Np2 O7 Rb2 Sr1 (I4/mmm) | r2SCAN+U | sizes of spin moments (with spin-orbit coupling, Np) 1.63 μB
Ba2 Pd1 (Pnnm) | r²SCAN | unscreened plasma energy of free electrons 1.81 eV | least unscreened plasma energy over polarisations 1.73 eV | lowest plasmon 5.59 eV | plasmonic quality −ε1/ε2 at 633 nm 0.75 | sunlight absorbed by an opaque piece 50 % | daylight through a 10 nm film 58 %
Cr1 Mn1 Ta2 (Fm-3m) | SCAN | density of states within about 0.2 eV of the Fermi level 0.795 states/eV per atom | mean Fermi velocity 4.066 10⁵ m/s
K3TbCl6 (P21/c) | r2SCAN+rVV10 | distance to the next valence band 0.00 eV
Ba1 Ga4 Ir1 (Pmma) | r²SCAN | mean interband ε2 from 800 to 2500 nm 24
normal spinel MgGa2O4 | a search for surface states (r2SCAN) (remark: may differ on a face or cut of like energy) | calculated reach of empty surface states into the gap 0.29 eV | calculated reach of filled surface states into the gap 0.35 eV | calculated part of the gap that surface states fill 0.64 eV
C1 Pt1 Ti3 (R-3c) | r²SCAN | formation energy -0.94 eV per atom
Pb2CdO2BrCl (Cm) | r2SCAN+rVV10 | exfoliation energy 22.1 meV/Å² | exfoliation energy 75 meV/atom | layer step in vacuum level 0.09 eV | layer thickness between outermost nuclei 3.90 Å
In1 La1 Mg2 Pt1 (I4mm) | r²SCAN | width of hyperbolic range 0.00 eV | mean interband ε2 from 800 to 2500 nm 34
Cu1 Hf1 Rh1 (Cmcm) | r²SCAN | colour CIELAB (L*) 77 | colour CIELAB (a*) 2 | colour CIELAB (b*) 4 | colour CIELAB (C*) 4
Ag2 Ba1 Ge1 S4 (I-42m) | r2SCAN with spin–orbit coupling | undoped Seebeck coefficient (600 K) -399 μV/K | undoped Seebeck coefficient (900 K) -286 μV/K
Cr1 La1 S3 (Pnma), at a temperature of 600 K | r²SCAN | lattice thermal conductivity 2.5 W/(m K) | isotopically pure lattice thermal conductivity 2.5 W/(m K) | lattice thermal conductivity in 100 nm grains 2.0 W/(m K) | lattice thermal diffusivity 1.2 mm²/s | isochoric heat capacity 2.04 MJ/(m³ K) | heat capacity weighted anharmonic linewidth percent of frequency 2.2